r2SCAN with HSE06 band edges run on Zn2TeS (Cm), Cr on Zn's site, site 2a at 0 0 0, in the growth that favours it most finished: formation energy with Fermi level in mid gap = 0.82 eV
r2SCAN with HSE06 band edges run on silver magnesium tin sulfide Ag2MgSnS4 (I-4, No. 82), H interstitial, in the growth that favours it most (remark: further charges may be stable) finished: formation energy with Fermi level in mid gap = 1.16 eV